Crystal & Space group & Functional & Remark & Result \\
\hline
BiTe2 & C2/m & PBEsol & - & conventional cell volume 386.5 Å³; number of formula units Z 4; volume per atom 32.21 Å³ \\
caesium iodate & R3m, #160 & r²SCAN+D4 & - & conventional cell volume (hexagonal axes) 303.2 Å³; number of atoms in the cell 15 \\
MgZnSc4O8 & R3m & PBEsol & - & conventional cell volume (hexagonal axes) 490.8 Å³; number of atoms in the cell 42 \\
zinc-blende calcium monotelluride & - & PET-OMat-S (machine-learned potential) & - & conventional cell volume 360.1 Å³; number of atoms in the cell 8; volume per atom 45.01 Å³ \\
PdAl$_{3}$ & Pnma, #62 & r2SCAN & - & conventional cell volume 259.5 Å³; number of formula units Z 4; volume per atom 16.22 Å³ \\
BaAu$_{2}$S$_{2}$ & I4$_{1}$/amd, #141 & r²SCANh & - & conventional cell volume 542.0 Å³; number of atoms in the cell 20 \\
Nb$_{5}$TiC$_{6}$ & C2/m, #12 & r2SCAN & - & conventional cell volume 265.8 Å³; number of formula units Z 2 \\
TiGaO3 & R3c & PBEsol & - & conventional cell volume (hexagonal axes, 30 atoms) 304.6 Å³ \\
Pt$_{3}$Ag$_{2}$ & C2/m, #12 & HSE06 & - & conventional cell volume (Z = 2) 158.5 Å³; volume per atom 15.85 Å³ \\
Ti2FeIr2PdAl2 & P-4m2 & HSE12s & doubtful & conventional cell volume 113.3 Å³; number of atoms in the cell 8 \\
IrNiGe & P6$_{3}$/mmc, #194 & PBEsol & - & conventional cell volume 79.22 Å³; number of atoms in the cell 6 \\
TiNb3Co7Cu & R3m & MACE-MPA-0 (machine-learned potential) & - & conventional cell volume (hexagonal axes, Z = 3) 461.5 Å³ \\
NiCuAl2 & P3m1 & EAM (force field) & doubtful: it relaxed to a cell whose proportions differ from the given one's by over 8% & conventional cell volume (4 atoms) 56.35 Å³; volume per atom 14.09 Å³ \\
GdLaRu$_{4}$Si$_{4}$ & Cmmm, #65 & PBEsol & - & conventional cell volume 337.5 Å³; number of formula units Z 2 \\
In$_{3}$GaAl$_{2}$As$_{6}$ & C222, #21 & r2SCAN & - & conventional cell volume (Z = 2) 612.0 Å³ \\
Zr4GaGeC2 & P-6m2 & AM05 & - & conventional cell volume (Z = 1) 130.8 Å³; volume per atom 16.36 Å³ \\
Pb2Cd2S3Se & P4/mmm & r2SCAN & - & conventional cell volume 194.5 Å³; number of atoms in the cell 8 \\
LiThNS & R-3m & PET-MAD-S 1.6 (machine-learned potential) & - & conventional cell volume (hexagonal axes) 427.2 Å³; number of formula units Z 6 \\
Y$_{2}$ZnRuO$_{6}$ & P2$_{1}$/m, #11 & r2SCAN & - & conventional cell volume (Z = 2) 231.2 Å³ \\
AuZn$_{2}$Ge & P6$_{3}$/mmc, #194 & r2SCAN & - & conventional cell volume 139.3 Å³; number of atoms in the cell 8 \\
RhSbS & P213 & r2SCAN & - & conventional cell volume 223.9 Å³; number of atoms in the cell 12 \\
Cs$_{3}$NbSe$_{3}$Te & R3m, #160 & r2SCAN & - & conventional cell volume (hexagonal axes) 1020 Å³; number of atoms in the cell 24 \\
Lu$_{2}$FeS$_{4}$ & I4$_{1}$/amd, #141 & r2SCAN & - & conventional cell volume 628.9 Å³; number of atoms in the cell 28 \\
TiSi3C4 & R3m & OFR2 & - & conventional cell volume (hexagonal axes) 265.3 Å³; number of formula units Z 3 \\
Cu6Ge & R-3m & SG4 & - & conventional cell volume (hexagonal axes) 250.2 Å³; number of atoms in the cell 21 \\
SrY2NiO5 & C2/c & r²SCAN+U & - & conventional cell volume (36 atoms) 480.2 Å³; volume per atom 13.34 Å³ \\
Nb$_{3}$PtN & Pmmm, #47 & r2SCAN & - & conventional cell volume (5 atoms) 74.25 Å³ \\
half-Heusler ScPtSb & - & WC & - & conventional cell volume 254.7 Å³; number of atoms in the cell 12; volume per atom 21.23 Å³ \\
RbAcMo$_{2}$O$_{7}$ & P4/mmm, #123 & r²SCAN+U & - & conventional cell volume (Z = 1) 166.8 Å³; volume per atom 15.16 Å³ \\
beta′-TaRu & - & optPBE-vdW & - & conventional cell volume 32.19 Å³; number of formula units Z 1 \\
Bi$_{3}$OTe$_{3}$ & P6$_{3}$/m, #176 & r²SCAN+rVV10 & - & conventional cell volume (Z = 2) 453.7 Å³; volume per atom 32.41 Å³ \\
Ti$_{6}$Ga$_{2}$C & Fm$\bar{3}$m, #225 & r2SCAN & doubtful & conventional cell volume 547.8 Å³; number of atoms in the cell 36 \\